In6P5As (Pmm2)
functional: LAK
m_e*: 0.10 m₀

HfTiPd (I4mm)
functional: DFT-r2SCAN
principal component of the electric field gradient at the hafnium site: 7.24 ×10²¹ V/m²
EFG asymmetry parameter η at the Hf site: 0.00
magnitude of C_Q(Hf): 590 MHz
maximum hafnium nuclear quadrupole resonance (NQR) frequency: 126 MHz
principal component of the electric field gradient at the titanium site: 1.80 ×10²¹ V/m²
EFG asymmetry parameter η at the Ti site: 0.00